DFT results

orthorhombic CuMoI4 (copper molybdenum iodide) (Pmc21) by HSE06+D3 → conventional cell volume (12 atoms) 375.2 Å³
rhombohedral AlB4P5 (R3m) by r2SCAN meta-GGA → cell volume (hexagonal axes, Z = 3) 396.3 Å³
rhombohedral Zn2BiSbO6 (R-3) by r²SCAN+D3(BJ) → cell volume (hexagonal axes, 30 atoms) 389.8 Å³
beta-Cs2SO4 by MACE-MPA-0 (a learned potential that was trained on PBE), at its own relaxed structure and not DFT's → volume of the conventional unit cell (Z = 4) 607.9 Å³, volume per atom 21.71 Å³
tetragonal AgMg2GaO4 (silver magnesium gallium oxide) (I-42m) by DFT-LDA → cell volume (16 atoms) 194.9 Å³
orthorhombic Sr12Ag2MgIn intermetallic (Cmmm) by r2SCAN meta-GGA → unit cell volume 1408 Å³, number of formula units Z 2
monoclinic Zr3NiGa3 intermetallic (C2/m) by r2SCAN meta-GGA → cell volume V 497.8 Å³, number of formula units Z 4, volume per atom 17.78 Å³
orthorhombic Ba2AgO3 (barium silver oxide) (Immm) by HSE06 hybrid DFT → volume of the conventional unit cell (Z = 2) 217.5 Å³
orthorhombic BaCu14O8 (barium copper oxide) (Pban) by r²SCAN+U → unit cell volume (Z = 2) 658.7 Å³
Co2FeSi (Fm-3m) by MACE-MPA-0 (machine-learned potential) → cell volume V 177.0 Å³, number of atoms in the cell 16
MgZnO2 (R-3m) by r²SCAN+D4 → cell volume V (hexagonal axes, 12 atoms) 113.1 Å³
monoclinic Mg2CdSnSe4 (magnesium cadmium tin selenide) (C2) by SevenNet-l3i5 (machine-learned potential) → unit cell volume (32 atoms) 749.7 Å³
triclinic V6O11 (vanadium oxide) (P-1) by r²SCAN+U+rVV10 → unit cell volume (34 atoms) 341.4 Å³, volume per atom 10.04 Å³
MgFeO2 (P21/c) by r²SCAN+U → volume of the conventional unit cell 78.16 Å³, number of formula units Z 2
rhombohedral NiAuAl2 intermetallic (R3m) by HSE06 hybrid DFT → conventional cell volume (hexagonal axes) 178.4 Å³, number of atoms in the cell 12, volume per atom 14.87 Å³
tetragonal CaAg2Zn2 intermetallic (I4/mmm) by SevenNet-l3i5 (machine-learned potential) → cell volume 207.8 Å³, number of atoms in the cell 10
triclinic CsSnTe3 (cesium tin telluride) (P-1) by r2SCAN meta-GGA → cell volume (Z = 2) 445.2 Å³
tetragonal SiO2 (I41/amd) by DFT-LDA → volume of the unit cell (12 atoms) 102.6 Å³, volume per atom 8.551 Å³
monoclinic CdZn3Hg2S5Se (Cm) by r²SCAN+SOC → volume of the conventional unit cell 548.8 Å³, number of atoms in the cell 24
tetragonal LaCu2Ge2 (lanthanum copper germanide) (I4/mmm) by WC → volume of the unit cell 177.3 Å³, number of atoms in the cell 10, volume per atom 17.73 Å³
monoclinic HfV2MoN4 (hafnium vanadium molybdenum nitride) (P2/m) by SevenNet-l3i5 (machine-learned potential) → unit cell volume 79.77 Å³, number of atoms in the cell 8
tetragonal Na2PtH2 (sodium platinum hydride) (I4/mmm) by r2SCAN meta-GGA → cell volume 141.8 Å³, number of formula units Z 2
rhombohedral CSi9 (R3m) by GFN1-xTB (tight binding) → unit-cell volume (hexagonal axes) 593.8 Å³, number of formula units Z 3
Y3Sc2InN6 (Cm) by PET-OMat-S (machine-learned potential) → volume of the unit cell 321.5 Å³, number of formula units Z 2